DFT results

Ag2Mn3S6 (space group C2/m) was studied in r2SCAN, where its DOS at E$_{F}$ equals 0.15 per eV per atom.
Within r2SCAN with HSE06 band edges, a silver-on-zirconium substitution in monoclinic ZrO$_{2}$ is found to have an E$_{ZPL}$ (hole capture, initial charge -3) of 2.94 eV, an E$_{rel}$ (h⁺ capture at q = -3) of 0.92 eV, a mean energy of the phonons coupled to hole capture by a centre of charge -3 of 57 meV, a classical energy barrier for hole capture by multiphonon emission at charge -3 of 1.12 eV, a vertical emission energy for radiative hole capture by the -3 state of 2.02 eV and an emission bandwidth at 300 K for hole capture by a center of charge -3 of 0.60 eV.
orthorhombic Pd$_{6}$Bi$_{2}$Te (space group Immm, #71) was studied in r2SCAN, where its product of resistivity and electron mean free path along the least favourable axis equals 27.0 ×10⁻¹⁶ Ω m².
Within r2SCAN, tetragonal La$_{2}$PdCu$_{3}$As$_{4}$ (space group P$\bar{4}$m2, #115) is found to have a calculated energy band gap of 0.0 eV.
Within r2SCAN with HSE06 band edges, carbon on the oxygen site in hexagonal ScAlCO (space group P6$_{3}$mc, #186) (in the growth that favours it most) (remark: further charges may be stable) is found to have a defect formation energy at the valence band maximum (q = -1) of 3.77 eV and a defect formation energy at the valence band maximum (q = -2) of 4.71 eV.
InGa3AlN5 (space group R3m) (+0.8% biaxial strain in the (0001) plane) was studied in PBEsol, where its wavenumber of the lowest-lying optical phonon at the Brillouin zone centre (negative if imaginary) equals 67.67 1/cm.
Within r2SCAN, monoclinic AgAsS$_{2}$ (space group C2/c, #15) is found to have a stiffness matrix element C$_{11}$ of 77.5 GPa, a stiffness matrix element C$_{12}$ of 33.6 GPa, a stiffness matrix element C$_{13}$ of 38.3 GPa, a stiffness matrix element C$_{22}$ of 57.1 GPa, a stiffness matrix element C$_{23}$ of 20.3 GPa and a stiffness matrix element C$_{33}$ of 99.2 GPa.
Within r2SCAN+SOC, tetragonal ZrNiRu$_{2}$B (space group P4/mmm, #123) is found to have a spin magnetization of 0.16 T.